According to r2SCAN meta-GGA, AgMg2S4Sc (#65) has a conventional cell volume (16 atoms) of 297.4 Å³.
At the r2SCAN meta-GGA level, As3B5PSb (#160) shows a unit cell volume (hexagonal axes, 30 atoms) of 425.1 Å³ and a volume per atom of 14.17 Å³.
At the r²SCAN+rVV10 level, InSe2 (C2/m) shows a unit cell volume of 313.9 Å³, a number of formula units Z of 4 and a volume per atom of 26.16 Å³.
According to r²SCAN+rVV10, CrCuS2 (#156) has a volume of the conventional unit cell of 64.68 Å³ and a number of formula units Z of 1.
According to DFT (PBE), YLiSi (P-62m) has a volume of the conventional unit cell of 180.8 Å³ and a number of formula units Z of 3.
According to r²SCAN+rVV10, Cs2Ag2IBr3 (P-4m2) has a volume of the unit cell of 282.1 Å³, a number of formula units Z of 1 and a volume per atom of 35.26 Å³.
At the r²SCAN+U level, CrO24Sb3V6 (#146) shows a conventional cell volume (hexagonal axes, Z = 3) of 1588 Å³ and a volume per atom of 15.57 Å³.
At the r²SCAN+rVV10 level, NaNiSe2 (#166) shows a volume of the unit cell (hexagonal axes) of 231.1 Å³, a number of formula units Z of 3 and a volume per atom of 19.26 Å³.
At the r²SCAN+D3(BJ) level, SrAu2F12 (P-4m2) shows a volume of the conventional unit cell of 241.5 Å³, a number of formula units Z of 1 and a volume per atom of 16.10 Å³.
At the r²SCAN+rVV10 level, S3Y2 (#62) shows a unit-cell volume of 428.0 Å³ and a number of formula units Z of 4.
At the r2SCAN meta-GGA level, BiCu8 (#143) shows a volume of the unit cell (Z = 6) of 765.2 Å³.
At the r2SCAN meta-GGA level, Al20CaMo2 (#227) shows a volume of the conventional unit cell of 3062 Å³ and a number of formula units Z of 8.
At the r²SCAN+U+rVV10 level, Cl4F2K2W (#12) shows a unit cell volume (Z = 2) of 398.9 Å³.
At the PBE+D3(BJ) level, Bi2Sb2Se3S3 (Pm) shows a unit-cell volume of 258.6 Å³ and a number of formula units Z of 1.
At the PET-OMAD-S (machine-learned potential) level, Os3RuSe8 (#148) shows a cell volume (hexagonal axes, 36 atoms) of 625.4 Å³.
According to r2SCAN meta-GGA, CoIO6Sr (#149) has a unit-cell volume of 118.7 Å³, a number of formula units Z of 1 and a volume per atom of 13.19 Å³.